Computed values

DFT-PBE gives γ-TiAl (P4/mmm) (+3% biaxial strain in the (001) plane, other dimensions held) a resistivity times mean free path, ρλ (in the basal plane) of 8.671 10⁻¹⁶ Ω m², a resistivity times mean free path, ρλ (along c) of 10.87 10⁻¹⁶ Ω m², an energy relative to the unstrained cell of 22.16 meV/atom and a mean in-plane stress, positive in tension of 6.808 GPa.

DFT-r2SCAN predicts that MoNTi (I4_1md, #109) has a resistivity times mean free path, ρλ (in the basal plane) of 12.03 10⁻¹⁶ Ω m², a resistivity times mean free path, ρλ (along c) of 17.40 10⁻¹⁶ Ω m², a Poisson's ratio (Hill average) of 0.306, a longitudinal speed of sound in a polycrystal of 7.118 km/s, a transverse speed of sound in a polycrystal of 3.761 km/s and an elastic Debye temperature of 547.4 K.

DFT-PBEsol predicts that AlRh (P3m1, #156) has a resistivity times mean free path, ρλ (in the basal plane) of 5.882 10⁻¹⁶ Ω m² and a resistivity times mean free path, ρλ (along c) of 19.80 10⁻¹⁶ Ω m².

DFT-r2SCAN gives Pt (ε_biax = +1.2% in the (001) plane) a resistivity times mean free path, ρλ (in the basal plane) of 3.695 10⁻¹⁶ Ω m², a resistivity times mean free path, ρλ (along c) of 3.608 10⁻¹⁶ Ω m², an energy relative to the unstrained cell of 2.855 meV/atom and a mean in-plane stress, positive in tension of 2.419 GPa.

DFT-PBE gives α-Zr (P63/mmc) a resistivity times mean free path, ρλ (in the basal plane) of 16.34 10⁻¹⁶ Ω m² and a resistivity times mean free path, ρλ (along c) of 10.53 10⁻¹⁶ Ω m².

revPBE+D3(BJ) predicts that hcp Cd (P6_3/mmc, #194) has a resistivity times mean free path, ρλ (in the basal plane) of 12.78 10⁻¹⁶ Ω m² and a resistivity times mean free path, ρλ (along c) of 10.56 10⁻¹⁶ Ω m².

DFT-PBEsol gives B2 AuZn (Pm-3m, #221) (+0.5% [111] uniaxial strain) a resistivity times mean free path, ρλ (in the basal plane) of 8.156 10⁻¹⁶ Ω m², a resistivity times mean free path, ρλ (along c) of 8.025 10⁻¹⁶ Ω m², an energy relative to the unstrained cell of 0.211 meV/atom and a uniaxial stress, positive in tension of 0.845 GPa.

DFT-PBEsol predicts that B2 ScRu (Pm-3m) (-0.5% biaxial strain in the (001) plane) has a resistivity times mean free path, ρλ (in the basal plane) of 6.299 10⁻¹⁶ Ω m², a resistivity times mean free path, ρλ (along c) of 6.300 10⁻¹⁶ Ω m², an energy relative to the unstrained cell of 0.648 meV/atom and a mean in-plane stress, positive in tension of -1.383 GPa.

DFT-PBEsol predicts that NNbRu (P4/nmm, #129) has a resistivity times mean free path, ρλ (in the basal plane) of 6.042 10⁻¹⁶ Ω m², a resistivity times mean free path, ρλ (along c) of 26.40 10⁻¹⁶ Ω m², a Poisson's ratio (Hill average) of 0.285, a longitudinal speed of sound in a polycrystal of 7.249 km/s, a transverse speed of sound in a polycrystal of 3.976 km/s and an elastic Debye temperature of 580.3 K.

DFT-PBEsol predicts that AuHf2 (I4/mmm, #139) (+2.4% (001) biaxial strain, out-of-plane dimension fixed) has a resistivity times mean free path, ρλ (in the basal plane) of 19.27 10⁻¹⁶ Ω m², a resistivity times mean free path, ρλ (along c) of 26.02 10⁻¹⁶ Ω m², an energy relative to the unstrained cell of 21.15 meV/atom and a mean in-plane stress, positive in tension of 6.730 GPa.

DFT (LDA) predicts that bcc Li (ε_biax = +0.8% in the (001) plane) has a resistivity times mean free path, ρλ (in the basal plane) of 8.945 10⁻¹⁶ Ω m², a resistivity times mean free path, ρλ (along c) of 8.966 10⁻¹⁶ Ω m², an energy relative to the unstrained cell of -0.087 meV/atom and a mean in-plane stress, positive in tension of -0.020 GPa.

DFT-PBEsol gives SiTiW (P3m1, #156) a resistivity times mean free path, ρλ (in the basal plane) of 26.82 10⁻¹⁶ Ω m² and a resistivity times mean free path, ρλ (along c) of 35.39 10⁻¹⁶ Ω m².

DFT-PBEsol predicts that anti-NiAs-type NNb (+2% (0001) biaxial strain, out-of-plane dimension fixed) has a resistivity times mean free path, ρλ (in the basal plane) of 23.16 10⁻¹⁶ Ω m², a resistivity times mean free path, ρλ (along c) of 15.31 10⁻¹⁶ Ω m², an energy relative to the unstrained cell of 21.04 meV/atom and a mean in-plane stress, positive in tension of 15.33 GPa.

DFT-r2SCAN predicts that MoWN2 (P-6m2) has a resistivity times mean free path, ρλ (in the basal plane) of 6.105 10⁻¹⁶ Ω m² and a resistivity times mean free path, ρλ (along c) of 4.893 10⁻¹⁶ Ω m².

DFT-PBEsol predicts that hcp Hf (P6_3/mmc, #194) (at p = 2 GPa) has a resistivity times mean free path, ρλ (in the basal plane) of 15.09 10⁻¹⁶ Ω m² and a resistivity times mean free path, ρλ (along c) of 11.13 10⁻¹⁶ Ω m².

DFT-r2SCAN gives CuNb (I4_1/amd, #141) a resistivity times mean free path, ρλ (in the basal plane) of 11.90 10⁻¹⁶ Ω m² and a resistivity times mean free path, ρλ (along c) of 5.132 10⁻¹⁶ Ω m².